Computed values

SevenNet-l3i5 (machine-learned potential) predicts that GaNaPH in No. 186 has an elastic stiffness constant C44 of 16.52 GPa, a Poisson's ratio (Hill) of 0.271, a longitudinal sound velocity vl (polycrystalline) of 5.011 km s⁻¹, a polycrystalline transverse sound velocity of 2.808 km s⁻¹ and a Debye temperature from elastic constants of 358.5 K. AM05 gives V5W3Pd4 in Imm2 (remark: doubtful: it includes the strain energy of another functional's geometry) a formation energy of -0.13 eV per atom. r2SCAN with hybrid band edges gives the GaN/La0.8Ti0.2O1.6 interface (remark: a learned potential made the glass) a valence band offset (barrier for holes) of 0.466 eV. r2SCAN gives Cr8Fe in I4/mmm an average Bader volume of Cr of 12.5 Å^3 and an average Bader volume of Fe of 13.8 Å^3. PBEsol gives ordered Rb0.5Cs0.5ScS2 in No. 187 a formation energy of -1.78 eV per atom. PBE0 gives a defect pair of Y replacing Al and S replacing N in wurtzite aluminium nitride in No. 186 (remark: at or just beyond a band edge in HSE06) a (0/1-) defect level above the top of the valence band of 5.99 eV and a (0/1-) defect level below the bottom of the conduction band of 0.33 eV. r2SCAN predicts that FeMn2Si in No. 139 has an average volume per atom of 12.1 A^3/atom. HSE06 gives AlCo2Ta in No. 123 (remark: without LO-TO splitting) a highest Γ-point phonon frequency of 360 cm⁻¹. r2SCAN gives AgInSe2O8 in No. 148 an energy separation between the two highest valence bands of 0.00 eV. r2SCAN gives ordered Sr0.25Ca0.75Ag2 in No. 160 a Sr 4d PDOS at EF (states/eV/Sr atom) of 1.01, a Ca 3d PDOS at EF (states/eV/Ca atom) of 0.63 and an Ag 4d PDOS at EF (states/eV/Ag atom) of 0.067. r2SCAN+rVV10 gives MgRbAsCl6 in No. 149 an energy separation between the two highest valence bands of 0.89 eV. r2SCAN predicts that IrPtAgO6 in No. 163 (temp. 600 K) (remark: metallic, and in good metals electrons carry most of the heat; the lattice part leaves out scattering by electrons, so may be too high) has a lattice contribution to the thermal conductivity along a within one grain of size 100 nm of 4.8 W/m-K, a lattice thermal conductivity along the b axis within a single 100 nm grain of 4.8 W/m-K and a c-axis κph within one 100 nm crystallite of 1.4 W/m-K. r2SCAN+U+rVV10 predicts that CrBiCsCl6 in No. 5 has an on-site magnetic moment m_Cr of 3.45 Bohr magnetons. HSE06 predicts that EuAl2Se4 in Cccm has a calculated VBM–CBM gap of 3.09 eV. r2SCAN with HSE06 band edges gives Al on In's site in InF3 in R-3c a zero-phonon line energy E_ZPL for capture of an electron by the defect with charge +1 of 4.46 eV, a Franck–Condon relaxation energy on electron trapping by the +1 charge state of 2.27 eV, a mean phonon energy ħω for electron capture at q = +1 of 40 meV, a S (Huang–Rhys, lower bound) for e⁻ capture at q = +1 of 56.7, a classical electron capture barrier for charge state +1 of 0.52 eV and an emission peak energy for radiative electron capture in charge state +1 of 2.18 eV. HSE06 predicts that Pu3MnTl4O12 in No. 229 has a calculated VBM–CBM gap of 1.56 eV. r2SCAN+rVV10 gives C30H24N4 in No. 2 a n(C 2p) per atom summed over filled states of 2.8, a C 2p-band center vs. VBM (occupied states) of -5.69 eV, a n(H 1s) per atom summed over filled states of 0.7, a H 1s-band center vs. VBM (occupied states) of -6.56 eV, a n(N 2p) per atom summed over filled states of 3.3 and a N 2p-band center vs. VBM (occupied states) of -5.29 eV. G₀W₀@r2SCAN predicts that TiInPrBaO6 in No. 7 (remark: 4f levels left out) has a calculated Eg,dir − Eg (G0W0, no excitonic effects) of 0.03 eV. r2SCAN predicts that Nb2O(PO4)2 in Cmce has an energy separation to the next valence band of the same spin of 0.00 eV. r2SCAN+rVV10 predicts that CsLiNpBr5 in P-1 has a formation energy of -1.90 eV per atom. r2SCAN gives RhNi3Y4 in No. 25 a bulk modulus B0 of 85 GPa. r2SCAN gives Sc2K2P2O in No. 139 an electric field gradient (EFG) Vzz at potassium nuclei of 0.135 ×10²¹ V/m², an EFG asymmetry parameter η at the K site of 0.00, a K quadrupolar coupling constant CQ (absolute value) of 0.197 MHz, a highest ν_NQR(K) of 0.099 MHz, an electric field gradient (EFG) Vzz at scandium nuclei of 2.90 ×10²¹ V/m² and an EFG asymmetry parameter η at the Sc site of 0.78. r2SCAN gives Al3Au2Ca in No. 12 an elastic constant C44 of 47.0 GPa, an elastic constant C55 of 33.4 GPa, an elastic constant C66 of 42.7 GPa, an elastic constant C15 of -2.2 GPa, an elastic constant C25 of 5.1 GPa and an elastic constant C35 of -3.1 GPa. r2SCAN+rVV10 gives a film of cubic Ge(100) on tetragonal BaMoO4(001) a work of separation per unit area of 0.675 J/m^2, a shortest distance across the interface of 1.98 angstrom and an interfacial dipole of 1.52 eV.